Simulation summary

[r²SCAN+U+rVV10] NH4CuPO4·H2O [P21/c]: formation energy relative to the convex hull = 0.0 meV per atom, theoretical density = 2.76 g/cm³
[r²SCAN+rVV10] RbTl2SeF [P21/m]: formation energy relative to the convex hull = 73 meV per atom, cohesive energy = 3.17 eV/atom, theoretical density = 6.70 g/cm³, ΔEf with SOC = -1.307 eV/atom
[r²SCAN+rVV10] monoclinic C₈H₁₂O₂ [No. 14]: formation energy relative to the convex hull = 167 meV per atom, cohesive energy = 4.58 eV/atom, theoretical density = 1.44 g/cm³
[r²SCAN+rVV10] orthorhombic Cs₂Se₅ [No. 19]: formation energy relative to the convex hull = 0.0 meV per atom, cohesive energy = 2.90 eV/atom, theoretical density = 4.52 g/cm³